First-principles data

Task: estimate the HSE06 result for cubic CuBC4N4 [P-43m].
Answer: unit cell volume (10 atoms) 160.8 Å³

Q: What does MACE-MPA-0 (machine-learned potential) give for monoclinic SnCaSr2Te2Se2 [P2/m]?
A: The unit cell volume is 261.5 Å³ and the number of atoms in the cell is 8.

Q: What does PBEsol give for fcc La?
A: The unit cell volume is 136.2 Å³ and the number of atoms in the cell is 4.

Q: What does PET-OMat-S+D3(BJ) (machine-learned potential) give for TaNb2BiO10 [Amm2]?
A: The unit cell volume is 506.1 Å³, the number of formula units Z is 2 and the volume per atom is 18.08 Å³.

Task: estimate the OFR2 result for tetragonal InNbZr2 [P4/mmm].
Answer: unit cell volume (4 atoms) 83.27 Å³ and volume per atom 20.82 Å³

Task: estimate the r2SCAN result for orthorhombic Al2MoTi [Pmmm].
Answer: unit cell volume (4 atoms) 61.36 Å³

Task: estimate the PBEsol result for GeSi7 [R3m].
Answer: unit cell volume (hexagonal axes) 488.2 Å³ and number of formula units Z 3

Q: What does r2SCAN give for In2AgAuAs4 [P-1]?
A: The unit cell volume is 180.8 Å³ and the number of formula units Z is 1.

Task: estimate the r2SCAN+D4 result for monoclinic LaSbO4 [C2/c].
Answer: unit cell volume 332.3 Å³, number of atoms in the cell 24 and volume per atom 13.84 Å³

Task: estimate the r2SCAN result for CaAg2Sn2 [I4/mmm].
Answer: unit cell volume (Z = 2) 245.0 Å³

Task: estimate the r2SCAN result for orthorhombic NiGeS [Pmn2_1].
Answer: unit cell volume (Z = 2) 90.96 Å³

Task: estimate the r2SCAN+rVV10 result for CsMgP [P4/nmm].
Answer: unit cell volume (Z = 2) 170.4 Å³